DFT results

We ran r2SCAN+rVV10 on PdPtSe4 in No. 14 and found that its shortest Pd–neighbor distance in the first coordination shell is 2.444 Å and its d_max from Pd to its first coordination shell is 2.456 Å.